Computed values

crystal; symmetry; method; result
Ba4TiN4; P-1; DFT-r2SCAN; unit-cell volume (18 atoms) 381.6 Å³
CoFe; P-6m2; MEAM (force field); "unit cell volume 22.86 Å³; number of atoms in the cell 2; volume per atom 11.43 Å³"
NaClO3; R3; DFT-r2SCAN; "volume of the unit cell (hexagonal axes) 214.5 Å³; number of formula units Z 3; volume per atom 14.30 Å³"
Hg5S3Se2; R3m; Stillinger-Weber (force field); cell volume (hexagonal axes, 30 atoms) 788.0 Å³